Formula, Method, Result
"CdTe–20% ZnTe solid solution with 10^17.4 cm⁻³ As doping, grown at 520 °C (anion share 0.2)", our DFT code (r2SCAN), log10 of the holes per cm³ 17.33; supersaturation -0.606 eV
"375 °C-annealed GaP with a GaAs content of 20% and mercury doping of 10^19.2 cm⁻³ (growth conditions: 900 °C, anion share 0, 10^−1.5 bar hydrogen)", VASP (PBEsol with hybrid band edges), log10 of the holes per cm³ 18.39; log10 of the compensating charge per cm³ 18.43; supersaturation 1.10 eV
"ZnTe with 15% ZnSe, doped with 10^16.12 cm⁻³ Li, grown at 720 °C with anion share 0.9", HSE (33% exact exchange) defect energies in mass action, log10 of the holes per cm³ 16.71; log10 of the compensating charge per cm³ 12.15
"InSe, doped with 10^17.2 cm⁻³ Mg, grown at 650 °C with anion share 0.7", VASP (PBEsol with hybrid band edges), log10 of the holes per cm³ 0.7613
"zinc-doped GaAs with a dopant concentration of 10^18.45 cm⁻³, annealed at 550 °C after growth at 600 °C, an anion share of 0.45 and a hydrogen partial pressure of 10^−1 bar", HSE (33% exact exchange) defect energies in mass action, log10 of the holes per cm³ 18.45; supersaturation -0.352 eV
"GaSe, doped with 10^18 cm⁻³ Mg, grown at 900 °C with anion share 0.75", VASP (PBEsol), log10 of the holes per cm³ 17.53; acceptor level 0.0670 eV; log10 of the compensating charge per cm³ 17.61
Al-doped 4H-SiC (10^20.2 cm⁻³) grown at 1900 °C with an anion share of 0.8, VASP (PBEsol with hybrid band edges), log10 of the holes per cm³ 17.59; acceptor level 0.354 eV; log10 of the compensating charge per cm³ 18.32; supersaturation 0.187 eV
"crystal of CdTe grown at anion share 0.42 and a temperature of 480 °C, with phosphorus doping of 10^16.8 per cm³", our DFT code (r2SCAN), log10 of the holes per cm³ 16.78; log10 of the solubility per cm³ 18.33; supersaturation -0.440 eV